First-principles data

Task: estimate the PET-OMat-S (machine-learned potential) result for FeH3Na (P6_3/mmc).
Answer: unit cell volume (10 atoms) 103.2 Å³ and volume per atom 10.32 Å³

Task: estimate the r2SCAN result for MoOs6 (P6_3/m).
Answer: cell volume V (Z = 2) 199.1 Å³ and volume per atom 14.22 Å³

Q: What does PBE give for AlIn3Mg2S8 (R-3m)?
A: The cell volume V (hexagonal axes) is 927.1 Å³, the number of formula units Z is 3 and the volume per atom is 22.07 Å³.

Q: What does r2SCAN+rVV10 give for C15H13N3O3 (P-1)?
A: The volume of the unit cell (Z = 2) is 656.2 Å³.

Task: estimate the r2SCAN+rVV10 result for Al3CsSb2Te2 (P4_2/mmc).
Answer: conventional cell volume 525.4 Å³, number of formula units Z 2 and volume per atom 32.84 Å³

Task: estimate the r2SCAN+rVV10 result for Y3As2 (P-3m1).
Answer: cell volume 136.5 Å³ and number of formula units Z 1

Q: What does r2SCAN+U give for Co2CuNaO4 (P-3m1)?
A: The unit cell volume (Z = 1) is 76.56 Å³ and the volume per atom is 9.570 Å³.

Q: What does SevenNet-0 (machine-learned potential) give for Al4CoMn4Ni7 (P-43m)?
A: The unit cell volume is 192.3 Å³ and the number of formula units Z is 1.

Task: estimate the LDA result for rock salt lithium chloride.
Answer: conventional cell volume 122.4 Å³ and number of formula units Z 4

Q: What does WC give for AlNiTcTi (F-43m)?
A: The unit cell volume (Z = 4) is 212.4 Å³.

Task: estimate the PET-OMAD-S (machine-learned potential) result for GaHf2Rh (P4/mmm).
Answer: unit-cell volume (4 atoms) 69.43 Å³

Task: estimate the rev-vdW-DF2 result for ordered HgS0.5Se0.5 (Amm2).
Answer: unit-cell volume (8 atoms) 190.5 Å³

Q: What does r2SCAN give for Ir2MnTe6 (C2/m)?
A: The unit cell volume is 453.6 Å³ and the number of formula units Z is 2.

Q: What does r2SCAN give for AlPtSi (F-43m)?
A: The unit cell volume (12 atoms) is 195.0 Å³.

Q: What does LDA give for AsIn4P3 (Pmm2)?
A: The cell volume is 203.6 Å³ and the number of formula units Z is 1.

Task: estimate the AM05 result for CuAl3 (I4/mmm).
Answer: volume of the conventional unit cell 118.0 Å³ and number of atoms in the cell 8

Q: What does PBE give for CsCl-type HfPt?
A: The volume of the unit cell (2 atoms) is 37.10 Å³.

Task: estimate the MACE-MPA-0 (machine-learned potential) result for quartz-type germanium(IV) oxide.
Answer: unit cell volume 129.3 Å³, number of formula units Z 3 and volume per atom 14.37 Å³

Task: estimate the MACE-MPA-0 (machine-learned potential) result for zinc-blende BeS (F-43m).
Answer: volume of the conventional unit cell (8 atoms) 114.8 Å³

Task: estimate the PBEsol result for AgCu3Fr2Rb2Te4 (Cm).
Answer: unit cell volume (Z = 2) 781.0 Å³ and volume per atom 32.54 Å³

Q: What does revPBE give for FeB-type NiY?
A: The unit cell volume is 166.2 Å³ and the number of atoms in the cell is 8.

Q: What does PBEsol give for Cu4LaPt (F-43m)?
A: The unit cell volume (24 atoms) is 357.8 Å³.

Task: estimate the r2SCAN+rVV10 result for Na2S4SnZn (I-42m).
Answer: conventional cell volume 332.6 Å³ and number of atoms in the cell 16

Task: estimate the r2SCAN result for Ni2RhSb (C2/m).
Answer: cell volume 216.3 Å³ and number of formula units Z 4